Calculated properties

Compound; Space group; Method; TN (without 4f moments) [K]; Magnetic ordering temperature in the mean-field approximation with 4f moments omitted [K]; Curie–Weiss temperature excluding 4f moments [K]; Bandwidth of the spin-wave dispersion [meV]; Maximum spin-wave velocity [km/s]; Smallest spin wave velocity [km/s]
Pr2Cu2O5 (praseodymium copper oxide); Pbam, #55; r²SCAN; 246; 414; -234; 375; 140; 42